First-principles data

Ge2S5SbSc [P3m1] | rVV10 | unit cell volume (Z = 1): 199.9 Å³ | volume per atom: 22.21 Å³
AlSb2Tl [I-42d] | DFT-HSE06 | unit cell volume: 524.9 Å³ | number of atoms in the cell: 16